Simulation summary

rhombohedral Ca1 Co1 F6 (space group R-3, rhombohedral) by Boltzmann equation in r²SCAN+U+rVV10 -> wave-like tunneling fraction of the lattice thermal conductivity at 300 K from the Boltzmann transport equation with r2SCAN+U 23.74 %, r2SCAN+U BTE mode-averaged phonon linewidth normalized by frequency at 300 K 6.76 %
monoclinic B2 O4 V1 (space group C2/c, monoclinic) by Boltzmann equation in r²SCAN+U+rVV10 -> wave-like tunneling fraction of the lattice thermal conductivity at 300 K from the Boltzmann transport equation with r2SCAN+U 0.80 %, r2SCAN+U BTE mode-averaged phonon linewidth normalized by frequency at 300 K 0.46 %